## YScPt2Ga2 (space group P-3m1, trigonal)
PBEsol + spin-orbit coupling results
electron–phonon mass-enhancement parameter λ: 0.62
relative contribution of the three lowest phonon branches to λ: 57 %
Tc: 1.3 K
Tc (anisotropic): 1.3 K
Tc (McMillan): 1.6 K
superconducting transition temperature from the Allen–Dynes formula: 1.6 K

## ThPtIn (space group P-62m, hexagonal)
PBEsol + spin-orbit coupling results
electron–phonon mass-enhancement parameter λ: 0.38
relative contribution of the three lowest phonon branches to λ: 38 %
Tc: 0.00 K
Tc (anisotropic): 0.18 K
γ (with electron-phonon mass enhancement): 4.9 mJ/(K² mol of formula units)
N(EF) for both spins: 0.51 per eV per atom

## MgRhB (space group P6222)
r2SCAN meta-GGA results
electron–phonon mass-enhancement parameter λ: 0.58
relative contribution of the three lowest phonon branches to λ: 22 %
Tc: 2.7 K
Tc (anisotropic): 2.7 K
Tc (McMillan): 3.2 K
superconducting transition temperature from the Allen–Dynes formula: 3.3 K

## KAu5 (space group P6/mmm)
r2SCAN meta-GGA results
electron–phonon mass-enhancement parameter λ: 0.31
relative contribution of the three lowest phonon branches to λ: 33 %
Tc: 0.00 K
Tc (anisotropic): 0.00 K
γ (with electron-phonon mass enhancement): 4.2 mJ/(K² mol of formula units)
N(EF) for both spins: 0.22 per eV per atom

## Sc2In2N (space group R-3m, rhombohedral)
r2SCAN meta-GGA results
electron–phonon mass-enhancement parameter λ: 0.47
relative contribution of the three lowest phonon branches to λ: 33 %
Tc: 0.80 K
Tc (anisotropic): 1.2 K
Tc (McMillan): 1.0 K
superconducting transition temperature from the Allen–Dynes formula: 1.1 K

## Y2Ga2Te (space group R-3m, rhombohedral)
PBEsol + spin-orbit coupling results
electron–phonon mass-enhancement parameter λ: 0.17
relative contribution of the three lowest phonon branches to λ: 20 %
Tc: 0.00 K
Tc (anisotropic): 0.00 K
γ (with electron-phonon mass enhancement): 2.8 mJ/(K² mol of formula units)
N(EF) for both spins: 0.21 per eV per atom

## LaIr2GeSi (space group I4mm, tetragonal)
r2SCAN meta-GGA results
electron–phonon mass-enhancement parameter λ: 0.25
relative contribution of the three lowest phonon branches to λ: 30 %
Tc: 0.00 K
Tc (anisotropic): 0.00 K
γ (with electron-phonon mass enhancement): 4.3 mJ/(K² mol of formula units)
N(EF) for both spins: 0.29 per eV per atom

## W2N (space group P63/mmc)
r2SCAN meta-GGA results
electron–phonon mass-enhancement parameter λ: 0.60
relative contribution of the three lowest phonon branches to λ: 30 %
Tc: 3.3 K
Tc (anisotropic): 3.7 K
Tc (McMillan): 3.7 K
superconducting transition temperature from the Allen–Dynes formula: 3.8 K

## HfNb15 (space group Pm-3m, cubic)
r2SCAN meta-GGA results
electron–phonon mass-enhancement parameter λ: 1.87
relative contribution of the three lowest phonon branches to λ: 26 %
Tc: 18 K
Tc (anisotropic): 19 K
Tc (McMillan): 15 K
superconducting transition temperature from the Allen–Dynes formula: 17 K